First-principles data

r²SCAN gives SiP2O7 (space group P21/c) a single-crystal elastic constant C46 of 1.5 GPa.

r²SCAN gives Mg₅Ga₄Sn (space group #123) a single-crystal elastic constant C11 of 77.3 GPa, a single-crystal elastic constant C12 of 34.0 GPa, a single-crystal elastic constant C13 of 43.3 GPa, a single-crystal elastic constant C33 of 82.1 GPa, a single-crystal elastic constant C44 of 15.5 GPa and a single-crystal elastic constant C66 of 24.0 GPa.

r²SCAN predicts that Rh₃Se₄ (space group #2) has a single-crystal elastic constant C44 of 50.0 GPa, a single-crystal elastic constant C55 of 49.5 GPa, a single-crystal elastic constant C66 of 49.3 GPa, a single-crystal elastic constant C14 of -7.6 GPa, a single-crystal elastic constant C15 of -16.5 GPa and a single-crystal elastic constant C16 of 19.9 GPa.

r2SCAN+rVV10 predicts that Bi2SnS4 (space group C2/m) (remark: elastically unstable) has a single-crystal elastic constant C46 of 9.6 GPa.